Calculated properties

* Sn₂GeSi₃N₈ in Cc: r²SCAN highest zone-centre vibration of the computed cell 997.4 cm⁻¹, energy of mixing from Ge3Si3N8 and Sn3Si3N8 in the Cc structure -25.58 meV/atom
* La₃Y₂Sn₃ in P6₃/mcm, Cd_Sn defect, substitution level 1/12: r²SCAN density of states within about 0.4 eV of the Fermi level 0.917 states/eV per atom
* α-Ga₄GeO₈, Mg_Ga defect, 4i site at (0.24, 0, 0.64): DD-RSH-CAM (remark: further charges may be stable) emission width at 300 K (electron capture at charge 0) 0.77 eV
* cubic ZrOS(100) on cubic SrTiO₃(100), lattice match 2: r2SCAN+rVV10 work of separation 2.45 J/m², shortest distance across 1.91 Å, interface dipole -0.879 eV
* LiFeHf₂O₆ in R3, in the unit cell of LiFeTi₂O₆: Hartree-Fock lowest optical phonon at the zone centre (negative if imaginary) 153.9 cm⁻¹
* Hf₃TiP₄ in P6̄m2: MACE-MPA-0 (machine-learned potential) volume 17.3 Å³/atom
* rutile GeO₂, V_Ge–Hᵢ pair: HSE (remark: the host may rearrange around v_Ge–H_i(+1); v_Ge–H_i can rearrange into a lower defect; v_Ge(0) can rearrange into a lower defect; the host may rearrange around v_Ge(0); v_Ge can rearrange into a lower defect) binding energy (positive if they attract) (Fermi level at the valence band's top) 1.77 eV
* rhombohedral Al₄C₃ in R3̄m: HSE06+D3 formation energy -0.20 eV/atom [lab value: formation enthalpy = -215 kJ/mol (298 K)]
* BaGa₂SiO₆ in C2/c: r²SCAN vibrational free energy (50 K) 74 meV/atom, vibrational free energy (100 K) 72 meV/atom, vibrational free energy (200 K) 61 meV/atom, vibrational free energy (298 K) 44 meV/atom, vibrational free energy (600 K) -46 meV/atom, vibrational free energy (1000 K) -217 meV/atom
* Mn3Si5 in P-4n2: r²SCAN states at the Fermi level per eV per atom of its element (Mn 3d) 0.87, states at the Fermi level per eV per atom of its element (Si 3p) 0.046
* CsRbAgP in Ama2: r²SCAN volume 33.4 Å³/atom
* VRh5Zn4 in P4/mmm: r2SCAN + SOC orbital moments (spins along c, V) 0.013 μB, orbital moments (spins along a, V) 0.006 μB